Formula & Space group & System & Method & Remark & Result \\
\hline
Sr(SH)2·2H2O & C2/m & - & r2SCAN+rVV10 & - & energy separation ΔE to the next valence band 0.12 eV \\
La$_3$BO$_3$N$_2$ & Pnma, No. 62 & at 600 K & r2SCAN & - & κ$_L$,a 1.6 W m⁻¹ K⁻¹; b-axis lattice thermal conductivity 2.0 W m⁻¹ K⁻¹; c-axis phonon thermal conductivity k$_{ph}$ 1.5 W m⁻¹ K⁻¹ \\
CaRuIrAs2 & I-4m2 & - & r2SCAN & - & volume 19 Å³ per atom \\
Fe$_2$Pd$_3$Ag & P4/mmm, No. 123 & - & r2SCAN & - & abs. cross section per particle volume (small sphere in water, 400–700 nm) 16 μm²/μm³; abs. cross section per particle volume (small sphere in water, 700–1350 nm) 5.4 μm²/μm³ \\
In$_7$AlAs$_8$ & F$\bar{4}$3m, No. 216 & H at an interstitial site ($\mathrm{H_{i}}$), in the growth that favours it most & r2SCAN+rVV10 with HSE06 band edges & further charges may be stable & defect formation energy with E$_F$ halfway between the VBM and CBM 1.59 eV \\
TiSiO$_4$ & I4$_1$/a, No. 88 & - & r2SCAN & - & bulk modulus 230 GPa \\
zinc-blende BAs & - & $\mathrm{Cu_{i}}$ migration, charge state +1 & HSE06 & this method missed its lab check & ΔE$_m$ for three-dimensional migration 1.19 eV \\
In(TeO$_3$)F & P2$_1$/c, No. 14 & - & r2SCAN+rVV10 & - & electric field gradient V$_{zz}$ at In 4.74 ×10²¹ V/m²; η$_Q$(In) 0.82; absolute value of eQV_zz/h at the indium nucleus 88.4 MHz; max. NQR freq. (In) 13.9 MHz; electric field gradient V$_{zz}$ at Te -50.1 ×10²¹ V/m²; η$_Q$(Te) 0.20 \\
SrPb2SnBr8 & P2/m & - & r2SCAN+rVV10 & - & E above hull 51 meV/atom; cohesive energy 3.25 eV atom⁻¹; mass per unit volume 4.85 g cm⁻³; E$_{form}$ (SOC) -1.238 eV atom⁻¹ \\
Cu$_2$Al$_2$Se$_3$S & C2, No. 5 & Mn atom occupying an Al lattice site ($\mathrm{Mn_{Al}}$) & the study of a defect (r2SCAN, against HSE06's band edges) & - & formation energy of the defect with the Fermi level at mid-gap, under growth conditions that favour it -0.22 eV \\
LuAlTa$_2$O$_8$ & Cmmm, No. 65 & - & MACE-MPA-0 (machine-learned potential) & - & volume 12 Å³ per atom \\
FeNiCu$_2$ & I$\bar{4}$m2, No. 119 & - & EAM (force field) & - & lowest optical-branch frequency at the BZ center (negative for an imaginary mode) 174.8 cm⁻¹ \\